First-principles data

Crystal, Space group, Functional, Remark, RbCd2BO3Br2–RbCd2BO3Cl2 mixing energy (R32 endmembers as reference) [meV per atom]
RbCd2BO3BrCl, R3, GAM, doubtful: it includes the strain energy of another functional's geometry, -0.556